Calculated properties

PbZn3Te4 in P-43m was studied in optB88-vdW, where its unit cell volume (8 atoms) equals 276.2 Å³ and its volume per atom equals 34.53 Å³.